Calculated properties

Within r2SCAN, Ag<sub>4</sub>Se<sub>4</sub>Si (Cm) is found to have an electron density-of-states effective mass of 0.27 mₑ, an effective DOS N<sub>c</sub> (T = 300 K) of 3.6e+18 cm⁻³, an energy offset of the second conduction band from the first of 1.82 eV, a hole mass of 1.6 mₑ, a density of states effective mass of holes of 3.5 mₑ and a valence band effective density of states N<sub>v</sub> at 300 K of 1.6e+20 cm⁻³.
CsF<sub>6</sub>NaSn (Pbcn) was studied in r2SCAN, where its Cs 5p electron count per atom (filled states) equals 6.0, its centre of gravity of the occupied Cs 5p states with respect to the top of the valence band equals -3.78 eV, its Sn 5s electron count per atom (filled states) equals 0.5, its centre of gravity of the occupied Sn 5s states with respect to the top of the valence band equals -4.89 eV, its Sn 5p electron count per atom (filled states) equals 0.7 and its centre of gravity of the occupied Sn 5p states with respect to the top of the valence band equals -2.55 eV.
Within r2SCAN, ZrTi3Nb (C2/m) is found to have a V<sub>zz</sub> at the Zr nucleus of -3.31 ×10²¹ V/m², a Zr quadrupolar asymmetry parameter η<sub>Q</sub> of 0.27, a modulus of the zirconium nuclear quadrupole coupling e²Qq/h of 14.1 MHz, a max. NQR freq. (Zr) of 4.16 MHz, a V<sub>zz</sub> at the Nb nucleus of 6.61 ×10²¹ V/m² and a Nb quadrupolar asymmetry parameter η<sub>Q</sub> of 0.06.
Sn4S3SeTe4 (P3m1) was studied in r²SCAN+rVV10, where its mass density equals 6.016 g/cc, its average nearest-neighbor distance equals 2.878 Å, its lattice parameter a equals 3.925 Å, its unit-cell parameter c equals 24.01 Å and its average Sn-site bond length (6 nearest neighbors) equals 2.901 Å.